Computed values

compound	symmetry	functional	result
CdMgTe2	Pmc21	r2SCAN+rVV10	elastic stiffness constant C11 58.7 GPa; elastic stiffness constant C12 33.7 GPa; elastic stiffness constant C13 28.1 GPa; elastic stiffness constant C22 57.5 GPa; elastic stiffness constant C23 27.6 GPa; elastic stiffness constant C33 67.6 GPa
CsK2TaTe4	I-42m	r2SCAN+rVV10 shifted to the HSE06 gap	computed excess of the optical onset over the energy gap 0.05 eV; photon energy hν at the 10 per micron onset of direct absorption 2.43 eV; direct absorption coefficient at 589 nm 3.0 per μm; ideal PCE at 0.5 μm absorber thickness (direct transitions only) 23.4 %